DFT results

ZnGeAsP (I2<sub>1</sub>2<sub>1</sub>2<sub>1</sub>, No. 24) by r²SCAN -> Fröhlich electron-phonon coupling parameter for holes 0.115, E<sub>bind</sub> of the hole polaron 4.5 meV, average ħω_LO 39 meV
Li<sub>7</sub>TaO<sub>6</sub> (R3, No. 146) by r²SCAN -> Fröhlich electron-phonon coupling parameter for holes 4.28, E<sub>bind</sub> of the hole polaron 374 meV, average ħω_LO 83 meV
TlCdBr<sub>3</sub> (Pnma, No. 62) by r²SCAN+rVV10 and r²SCAN -> Fröhlich electron-phonon coupling parameter for holes 6.38, average ħω_LO 15 meV
ordered Ge<sub>0.1875</sub>Si<sub>0.8125</sub> (P1, No. 1) by r²SCAN -> Fröhlich electron-phonon coupling parameter for holes 0.001, E<sub>bind</sub> of the hole polaron 0.020 meV, effective mass of the hole polaron 0.28 m_0, average ħω_LO 19 meV